Computed values

[r2SCAN] (1 0 3)-oriented CoNi₄Be surface (space group P4/mmm): γ_surf = 2.30 J/m^2
[r2SCAN] La₃FeWO₆S₃ (space group P6₃/m): ab-plane hole mass = 15 m₀, hole effective mass along c = 1.3 m₀